HSE06 hybrid DFT gives the (001) Y$_3$Ge$_2$Si$_2$ surface [C2/m] (t$_{film}$ = 6.7 Å) an E$_{vac}$ − E$_F$ of 2.71 eV.
r2SCAN meta-GGA gives the (001) Ti$_5$N$_2$ surface [C2/c] (Ti-terminated, with Ti and N beneath) an E$_{vac}$ − E$_F$ of 2.94 eV.
DFT (PBEsol) predicts that the (010) surface of PrPdGa [Pnma] (4.5 Å film) has an E$_{vac}$ − E$_F$ of 3.34 eV.
WC predicts that an isolated sheet of VOCl (+4.8% in-plane biaxial strain) has an E$_{vac}$ − E$_F$ of 5.57 eV.
r2SCAN meta-GGA gives the (210) Rh$_5$CoMg$_2$B$_2$ surface [P4/mbm] (Mg-terminated, with Rh (out of CoRh$_3$) and Mg beneath) an E$_{vac}$ − E$_F$ of 4.38 eV.
HSEsol predicts that the (100) surface of SrZn2Sn2 [P21/m] (18.7 Å film) has an E$_{vac}$ − E$_F$ of 3.65 eV.
r2SCAN meta-GGA predicts that the (100) Cu$_4$SrSbP$_2$ surface [P4/mmm] (terminated by a half-occupied layer of Cu$_2$P$_2$, with SrCu$_2$Sb beneath) has an E$_{vac}$ − E$_F$ of 4.87 eV.
r2SCAN meta-GGA gives the (010) Al$_5$Ru$_6$W surface [Cmmm] (Ru$_2$Al$_2$-terminated, with WRu$_2$Al beneath) an E$_{vac}$ − E$_F$ of 4.70 eV.